DFT results

DFT-PBEsol predicts that CdGa4Sb4Se (Cm) (remark: doubtful: it relaxed to a cell whose proportions differ from the given one's by over 8%) has a computed electronic band gap of 0.00 eV.

r2SCAN+rVV10 shifted to the HSE06 gap gives NpS$_{2}$Br$_{2}$ (C2/m) a zero-frequency electronic refractive index of 2.24, an ε$_{inf}$ of 5.02, a real refractive index (589 nm) of 2.66, a double refraction at long wavelengths of 0.200, an optical birefringence at 589 nm of 0.645 and a direct absorption edge (α = 1 μm⁻¹) of 2.11 eV.

r2SCAN+rVV10 gives the PbF$_{2}$(111)/Zn(0001) interface (remark: this method failed a lab check: a work of adhesion's change between two substrates) an interface separation energy of 0.43 J/m², an effective work of adhesion min(W$_{sep}$, 2γ_metal) of 0.43 J/m² and a Young–Dupré contact angle of 104 degrees.

DFT-r2SCAN predicts that intermetallic NbPd$_{5}$Al$_{4}$ (P4/mmm) has an incompressibility of 179 GPa.

r2SCAN+rVV10 predicts that the Ba$_{5}$TeSe$_{4}$ (001) surface (Immm) (top layer half a plane of BaTe, then Se, from the bulk band edges) has a conduction band minimum below the vacuum level of 2.88 eV.

DFT-r2SCAN gives Y4GeS3 (R-3m) a per-atom electron population of the occupied Y(4d) states of 2.1, a per-atom electron population of the occupied Ge(4s) states of 1.3, a mean energy of the filled germanium 4s states measured from the Fermi level of -8.14 eV, a per-atom electron population of the occupied Ge(4p) states of 3.2, a mean energy of the filled germanium 4p states measured from the Fermi level of -1.71 eV and a per-atom electron population of the occupied S(3p) states of 4.7.

DFT-r2SCAN gives intermetallic Co$_{3}$RuIr$_{4}$ (P4/mmm) an asymmetry parameter of the electric field gradient at Ru of 0.00.

r2SCAN+rVV10 predicts that Hg$_{2}$Te$_{2}$Cl (P$\bar{1}$) has an electric field gradient V$_{zz}$ at Cl of 4.08 ×10²¹ V/m², an asymmetry parameter of the electric field gradient at Cl of 0.72, a Cl quadrupolar coupling constant C$_{Q}$ (absolute value) of 8.06 MHz and a frequency of the uppermost Cl NQR line of 4.37 MHz.